Simulation summary

Task: estimate the DFT (PBEsol) result for ordered Ba0.5Sr0.5Cl2 (P4/mmm).
Answer: unit cell volume 178.7 Å³, number of atoms in the cell 6 and volume per atom 29.78 Å³

Q: What does GFN1-xTB (tight binding) give for HfTi3C4 (Cmmm)?
A: The volume of the unit cell (16 atoms) is 165.5 Å³.